First-principles data

Crystal, Space group, Method, Result
cubic CrFe₂Si, Fm-3m, SevenNet-0 (machine-learned potential), unit cell volume (16 atoms) 173.2 Å³
tetragonal KRu₂As₂, I4/mmm, r²SCAN+rVV10, volume of the unit cell (10 atoms) 210.3 Å³; volume per atom 21.03 Å³
trigonal CaCd₂O₃, P-3m1, r2SCAN, unit cell volume 79.26 Å³; number of formula units Z 1; volume per atom 13.21 Å³
monoclinic In₂Ga₃Al₃N₈, Pm, r2SCAN, unit cell volume 192.5 Å³; number of formula units Z 1
tetragonal ZrGaSi₂, I4/mmm, HSE06, unit cell volume (Z = 2) 128.7 Å³
tetragonal Cr₂Ru₄BeSn, P4/mmm, PBEsol, conventional cell volume 104.8 Å³; number of atoms in the cell 8
orthorhombic NiGe₂, Pnnm, SG4, volume of the unit cell 90.02 Å³; number of atoms in the cell 6
trigonal Co₂Pd, P-3m1, LDA, volume of the unit cell (3 atoms) 35.08 Å³
PdPtBr6, R-3, SOGGA, "volume of the conventional unit cell (hexagonal axes, 24 atoms) 572.0 Å³"
γ-Sn₃N₄, -, PET-OMat-S+D3(BJ) (machine-learned potential), cell volume V (Z = 8) 746.5 Å³
In4AlBN6, P3m1, r2SCAN, conventional cell volume (Z = 1) 157.9 Å³
cubic BaTaO₃, Pm-3m, PBEsol, cell volume V 67.30 Å³; number of formula units Z 1; volume per atom 13.46 Å³